* KLaO2 (R-3m): DFT (LDA) heat of formation -2.92 eV/atom